DFT results

PBE+D3(BJ) run on LiC12 (P6/mmm), sheet, 2 layers finished: energy of cleavage = 0.35 J/m2